Calculations on triclinic Al₁₁O₁₅N (P1) with r2SCAN (remark: signs depend on the cell's orientation) yield a piezoelectric coefficient d21 of 0.6 pC/N, a piezoelectric coefficient d22 of 0.4 pC/N, a piezoelectric coefficient d23 of -0.7 pC/N, a piezoelectric coefficient d24 of -0.1 pC/N, a piezoelectric coefficient d25 of 0.0 pC/N and a piezoelectric coefficient d26 of 0.1 pC/N.
With r2SCAN, we obtain for Y3AlS6 (Cmc21) (remark: signs depend on the cell's orientation) a piezoelectric coefficient d15 of 2.7 pC/N, a piezoelectric coefficient d24 of -0.1 pC/N, a piezoelectric coefficient d31 of -0.4 pC/N, a piezoelectric coefficient d32 of -2.0 pC/N and a piezoelectric coefficient d33 of 1.0 pC/N.
Calculations on ZnTiN2 (Pna21) with r2SCAN (remark: signs depend on the cell's orientation) yield a piezoelectric coefficient d15 of -0.9 pC/N, a piezoelectric coefficient d24 of 0.0 pC/N, a piezoelectric coefficient d31 of 3.1 pC/N, a piezoelectric coefficient d32 of 2.6 pC/N and a piezoelectric coefficient d33 of -7.0 pC/N.
With r2SCAN, we obtain for Li2B3O4F3 (P212121) (remark: signs depend on the cell's orientation) a piezoelectric coefficient d14 of 1.4 pC/N, a piezoelectric coefficient d25 of -8.0 pC/N and a piezoelectric coefficient d36 of -8.6 pC/N.